When BaLaNbO₆Zn in P1, triclinic is calculated with r²SCAN, the electron effective mass for density of states calculations is 6.7 m₀, the NC (300 K) is 4.4e+20 per cm³, the energy difference between the first and second conduction bands is 0.11 eV, the hole mass is 1.1 m₀, the effective hole mass for density of states calculations is 2.6 m₀ and the VB effective density of states at 300 K is 1.1e+20 per cm³.